Calculated properties

r2SCAN+rVV10 gives Sr2GeSe2S2 (P21/m) a magnitude of e²qQ/h at the S site of 21.7 MHz and a highest pure quadrupole resonance frequency of sulfur of 10.8 MHz.
r2SCAN+rVV10 gives K2AgAlAs2 (No. 72) a magnitude of e²qQ/h at the As site of 11.3 MHz and a highest pure quadrupole resonance frequency of arsenic of 5.64 MHz.
r2SCAN meta-GGA gives BaNbO2(AsO4) (No. 14) a magnitude of e²qQ/h at the Nb site of 109 MHz, a highest pure quadrupole resonance frequency of niobium of 17.9 MHz, a Vzz(As) of -7.58 ×10²¹ V/m², an electric field gradient asymmetry η at the arsenic nucleus of 0.51, a magnitude of e²qQ/h at the As site of 57.0 MHz and a highest pure quadrupole resonance frequency of arsenic of 29.7 MHz.